Calculated properties

Cu (111)–1L WSe2 interface
functional: r2SCAN+rVV10 with HSE06 band edges
remark: this method failed a lab check: a barrier's change between two contacts, against spectra
electron Schottky barrier: 0.633 eV
hole Schottky barrier: 1.12 eV

P63/mmc TaS2(0001) on R-3 MgPSe3(0001)
functional: r2SCAN+rVV10 with HSE06 band edges
remark: this method failed a lab check: a barrier's change between two metals on one substrate
electron Schottky barrier: 2.25 eV
hole Schottky barrier: 0.751 eV

Fd-3m Ti2C(110) on Pm-3m K3AuO(110)
functional: r2SCAN+rVV10 with HSE06 band edges
remark: this method failed a lab check: a barrier's change between two metals on one substrate
electron Schottky barrier: 0.000374 eV
hole Schottky barrier: 1.41 eV

monoclinic Hf2Te (001)/orthorhombic BaTiO3 (010) stack
functional: r2SCAN+rVV10 with HSE06 band edges
remark: this method failed a lab check: a barrier's change between two metals on one substrate
electron Schottky barrier: 0.166 eV
hole Schottky barrier: 3.35 eV